DFT results

At the PBEsol+DMFT at 600 K with a fixed double counting, paramagnetic level, ScCr₂Si₂ (space group I4/mmm) (double counting: fixed, bands: pbesol, kelvin: 600) shows a DMFT bandgap Eg in the PM phase of 0.0 eV, a DMFT mass enhancement of 2.91, a DMFT Sommerfeld coefficient per mole of formula units of 55.4 mJ/(mol K²), a long-lived local magnetic moment (DMFT) of 1.59 μB and a DMFT local moment μ_loc (instantaneous) of 2.53 μB.

At the r2SCAN+U+rVV10 level, In₃CrCl₆ (space group R3̄c) shows an in-plane (ab) hole effective mass of 0.73 m_0 and a hole eff. mass (c direction) of 3.2 m_0.

According to DFT-HSE06, MnFe₈Ni₃ (space group Pmmm) (P = 10 GPa) has a net magnetic moment μ of 2.5 μ_B/atom.

At the DFT-r2SCAN level, Li2TlLaO4 (space group I-42m) shows an average Bader charge of Li of 0.89 e, an average Bader charge of Tl of 1.43 e, an average Bader charge of La of 2.10 e and an average Bader charge of O of -1.33 e.

According to DFT-r2SCAN, Ag₃Mn₃VS₈ (space group R3̄m) has a principal component of the electric field gradient at the silver site of -2.12 ×10²¹ V/m², a ηQ(Ag) of 0.15, a principal component of the electric field gradient at the manganese site of -0.28 ×10²¹ V/m², a ηQ(Mn) of 0.63, an abs(CQ) for Mn of 2.23 MHz and a highest NQR transition frequency for Mn of 0.628 MHz.

At the derived from DFT (r2SCAN) level, Zn₃In₂O₆ (space group P1) shows a r²SCAN bandgap before the G₀W₀ correction of 1.26 eV.

According to PET-MAD-S 1.6 (machine-learned potential), Bi₈PdRh₃ (space group C2/m) has a bulk modulus B0 of 38 GPa.

At the DFT-r2SCAN level, the (10-1) surface of Sr2CaWO6 (space group P21/c) (ending in O over O, from the bulk band edges) shows an E_vac − E_CBM of 2.5 eV.

According to DFT-HSE06, substitutional Al on the Si site in 6H-SiC (space group P6₃mc) (crystallographic site 2a located at 0, 0, 0) (remark: further charges may be stable) has an E_ZPL (electron capture, initial charge 0) of 2.49 eV, a relaxation energy for electron capture in charge state 0 of 0.32 eV, a mean energy of the phonons coupled to electron capture by a center of charge 0 of 87 meV, a S (Huang–Rhys, lower bound) for e⁻ capture at q = 0 of 3.7, a classical electron capture barrier for charge state 0 of 3.64 eV and a peak emission energy Eem for electron capture at charge 0 (if radiative) of 2.17 eV.

At the r2SCAN+rVV10 shifted to the HSE06 gap level, C₁₈H₁₆FN (space group P1̄) shows an absorption threshold for vertical transitions at α = 1 μm⁻¹ of 4.09 eV, a theoretical energy difference ΔE (absorption onset minus band gap) of 0.00 eV, an absorption threshold for vertical transitions at α = 10 μm⁻¹ of 4.37 eV, an α at 589 nm (direct transitions only) of 0.00 per μm and a photovoltaic efficiency limit of a 0.5 μm film from direct optical transitions of 0.0 %.

At the DFT-PBEsol level, Zn₇S₃Te₄ (space group Imm2) shows a mh* (harmonic average over directions) of 0.315 m_0.

According to DFT-r2SCAN, RbTlOsF₆ (space group P312) has a net magnetic moment μ of 0.0 μ_B/atom.

At the r2SCAN with HSE06 band edges level, interstitial Ni in HfO2 (space group Pca21) (in the growth that favours it most) (remark: further charges may be stable) shows a formation energy at the VBM for charge state -2 of 13.79 eV.

According to DFT-r2SCAN, a randomly mixed alloy of LaLu₀.₇₅Sc₀.₂₅O₃ (space group Pnma) has an energy of mixing of 5.4 meV/atom, an Ω (regular solution model) of 0.144 eV per shared site, a mass density of 7.64 g/cm3 and a (V − V_Vegard)/V_Vegard of 0.1 %.

According to r2SCAN+rVV10, Cs₃CaIn₂Br₉ (space group P3̄m1) has a reflectance (λ = 450 nm) of 9 %, a reflectance (λ = 550 nm) of 6 %, a reflectance (λ = 633 nm) of 8 % and a reflectance (λ = 650 nm) of 8 %.

According to DFT-r2SCAN, TiTaMo (space group P4/nmm) (remark: the magnetic order is undecided) has a net magnetic moment μ of 0.0 μ_B/atom.

According to r2SCAN+rVV10, VNi (space group P2₁/m) has a formation enthalpy of -0.2 eV/atom.

According to DFT-r2SCAN, a small electron polaron in ferroelectric LiNbO₃ (space group R3c) has a polaron stabilization energy of 0.37 eV, an Ec − Et of 0.99 eV and a lattice deformation energy of 0.62 eV.

At the r2SCAN+rVV10 level, C₁₆H₂₈MnN₁₀O₁₀ (space group P1̄) shows an effective mass of electrons at an angle of 9° to the crystallographic a axis of 7.3 m_0 and an electron effective mass me* (3° off the b-axis) of 40 m_0.

According to r2SCAN+rVV10, the WN(101̄2)/Cu₃TaSe₄(100) interface has a smallest cross-interface atomic separation of 2.45 angstrom.

According to HSE06+SOC, positive charge carriers (holes) in Cu₂In₂SeS₃ (space group C2) has a thermoelectric power (TEP) at 600 K with doping of 1e+18 per cubic centimetre of 680 μV/K, a thermoelectric power (TEP) at 600 K with doping of 1e+19 per cubic centimetre of 482 μV/K, a thermoelectric power (TEP) at 600 K with doping of 1e+20 per cubic centimetre of 288 μV/K and a thermoelectric power (TEP) at 600 K with doping of 1e+21 per cubic centimetre of 120 μV/K.

According to r2SCAN with HSE06 band edges, substitutional Fe on the Zn site in LaZnSbO (space group P4/nmm) (in the growth environment that most promotes this defect) has a formation energy at the VBM for charge state +1 of 0.42 eV, a formation energy at the VBM for charge state 0 of 0.47 eV, a formation energy at the VBM for charge state -1 of 0.95 eV and a formation energy at the VBM for charge state -2 of 2.07 eV.

According to r2SCAN+U+rVV10, Tl2Co3Cl8 (space group C2/m) has a mean atomic volume of 26 Å³ per atom.

According to r2SCAN+U, SmTiO3 (space group Pnma) has an effective mass of electrons along the crystallographic c axis of 1.8 m_0, an electron effective mass along a of 3.4 m_0 and an effective mass of electrons along the crystallographic b axis of 3.8 m_0.